Calculated properties

compound & space group & case & method & remark & result \\
\hline
Ni2NdSb2 & I4/mmm, No. 139 & - & r2SCAN & - & L* (CIELAB colour) 75; a* coordinate in CIELAB color space 1; yellowness (b*) 7; colour coordinate C* (CIELAB) 8 \\
tetragonal potassium antimony hexafluoride & P42/mcm, No. 132 & electrons & HSE06 + spin-orbit coupling & - & absolute Seebeck coefficient S(T = 900 K) at doping level N = 1e+18 cm⁻³ -616 μV/K; absolute Seebeck coefficient S(T = 900 K) at doping level N = 1e+19 cm⁻³ -419 μV/K; absolute Seebeck coefficient S(T = 900 K) at doping level N = 1e+20 cm⁻³ -227 μV/K; absolute Seebeck coefficient S(T = 900 K) at doping level N = 1e+21 cm⁻³ -72 μV/K \\
GaAuSe2 & P42/m, No. 84 & - & r²SCAN+rVV10 & - & rms atomic displacement of gold per Cartesian direction at 298 K 0.161 Å; rms atomic displacement of gallium per Cartesian direction at 298 K 0.153 Å; rms atomic displacement of selenium per Cartesian direction at 298 K 0.154 Å \\
RbLi2InBr6 & R-3 & - & r²SCAN+rVV10 & - & formation energy per atom -1.50 eV per atom \\
InSrAs & Pnma, No. 62 & - & HSE06 + spin-orbit coupling & - & Seebeck tensor component Saa at 300 K without doping -41 μV/K; Seebeck tensor component Saa at 600 K without doping -65 μV/K; Seebeck tensor component Saa at 900 K without doping -76 μV/K; intrinsic Seebeck coefficient along the b axis at 300 K 29 μV/K; intrinsic Seebeck coefficient along the b axis at 600 K 55 μV/K; intrinsic Seebeck coefficient along the b axis at 900 K 68 μV/K \\
Al3Cu2Ti & Cmmm, No. 65 & - & r2SCAN & - & L* (CIELAB colour) 76; a* coordinate in CIELAB color space 1; yellowness (b*) -2; colour coordinate C* (CIELAB) 2 \\
In3TiSc2 & Cmmm, No. 65 & - & r2SCAN & metallic, and in good metals electrons carry most of the heat & bulk modulus divided by modulus of rigidity 1.54; compressional wave velocity 4.82 km s⁻¹; transverse wave speed cT 2.85 km s⁻¹; average sound velocity 3.15 km s⁻¹; θD 339 K; glass limit of κ_lat 0.76 W/m-K \\
GdCs3Sb2O6 & P-3m1, No. 164 & absolute temperature 600 K & r2SCAN & - & lattice thermal conductivity along the a axis within a single 100 nm grain 1.2 W/m-K; b-axis κph within one 100 nm crystallite 1.2 W/m-K; c-axis lattice thermal conductivity of a single 100 nm grain 0.50 W/m-K \\
Sr2NiCu3Si2 & P3m1 & - & r2SCAN & - & ε″ (interband, 3 eV) 6.3; ε″ (interband, 5 eV) 5.0 \\
Zn2CdMg2O5 & R-3m, No. 166 & - & PET-MAD-S 1.6 (machine-learned potential) & - & lowest Γ-point phonon frequency excluding acoustic modes (imaginary reported as negative) 77.67 cm^-1; lattice thermal conductivity (κxx + κyy + κzz)/3 at 300 K 6.587 W/m-K; 300 K lattice thermal conductivity (LTC) transverse to the c axis 7.223 W/m-K; c-axis lattice thermal conductivity at 300 K 5.314 W/m-K; average lattice thermal conductivity of the isotopically pure crystal at 300 K 6.693 W/m-K \\
Ba2KBr5 & Immm, No. 71 & - & r²SCAN+rVV10 & - & electron effective mass along a 0.35 m₀; me* along b 0.40 m₀; electron effective mass along the c axis 0.52 m₀ \\
SnNpCs2S4 & P2/m, No. 10 & - & r²SCAN+rVV10 & - & unsigned on-site spin magnetic moment (Np, w/ SOC) 2.83 μ_B \\